Simulation summary

compound & symmetry & functional & result \\
\hline
CuFe2O12P3 & C2/c & r²SCAN+U & mean Bader atomic volume of copper 10.5 Å³; mean Bader atomic volume of iron 7.3 Å³; mean Bader atomic volume of phosphorus 2.8 Å³; mean Bader atomic volume of oxygen 15.0 Å³ \\
Cu3(P2O7)2 & P-1 & r2SCAN meta-GGA & mean Bader atomic volume of copper 9.3 Å³; mean Bader atomic volume of phosphorus 2.8 Å³; mean Bader atomic volume of oxygen 14.4 Å³ \\
BaOSeZn & Cmcm & r2SCAN meta-GGA & mean Bader atomic volume of barium 24.8 Å³; mean Bader atomic volume of zinc 12.1 Å³; mean Bader atomic volume of oxygen 15.0 Å³; mean Bader atomic volume of selenium 31.9 Å³ \\
AuCa3Pt & P2_1/c & r2SCAN meta-GGA & mean Bader atomic volume of calcium 16.0 Å³; mean Bader atomic volume of platinum 41.4 Å³; mean Bader atomic volume of gold 45.3 Å³ \\
C17H12BrNO & P-1 & r²SCAN+rVV10 & mean Bader atomic volume of carbon 10.2 Å³; mean Bader atomic volume of hydrogen 5.8 Å³; mean Bader atomic volume of oxygen 18.4 Å³; mean Bader atomic volume of nitrogen 14.6 Å³; mean Bader atomic volume of bromine 38.5 Å³ \\
barium cerium niobate (Ba2CeNbO6) & C2/m & r²SCAN+U & mean Bader atomic volume of barium 23.6 Å³; mean Bader atomic volume of cerium 17.1 Å³; mean Bader atomic volume of niobium 8.9 Å³; mean Bader atomic volume of oxygen 14.5 Å³ \\
Au2RhZn6 & C2/m & r2SCAN meta-GGA & mean Bader atomic volume of rhodium 17.9 Å³; mean Bader atomic volume of gold 19.7 Å³; mean Bader atomic volume of zinc 12.2 Å³ \\
NiW3(PO4)6 & P1 & r²SCAN+U & mean Bader atomic volume of nickel 8.5 Å³; mean Bader atomic volume of tungsten 9.2 Å³; mean Bader atomic volume of phosphorus 2.8 Å³; mean Bader atomic volume of oxygen 16.0 Å³ \\
C8H11ClCoN3O5P & C2/m & r²SCAN+rVV10 & mean Bader atomic volume of chlorine 27.8 Å³ \\
C3H6N10O2 & Pc & r²SCAN+rVV10 & mean Bader atomic volume of carbon 5.7 Å³; mean Bader atomic volume of hydrogen 2.8 Å³; mean Bader atomic volume of oxygen 15.2 Å³; mean Bader atomic volume of nitrogen 13.9 Å³ \\
V4Mo2C3As3 & C2/c & r2SCAN meta-GGA & mean Bader atomic volume of vanadium 8.7 Å³; mean Bader atomic volume of molybdenum 12.5 Å³; mean Bader atomic volume of carbon 10.8 Å³; mean Bader atomic volume of arsenic 18.6 Å³ \\
UV2Al20 & Fd-3m & r2SCAN meta-GGA & mean Bader atomic volume of uranium 22.4 Å³; mean Bader atomic volume of vanadium 15.2 Å³; mean Bader atomic volume of aluminum 15.9 Å³ \\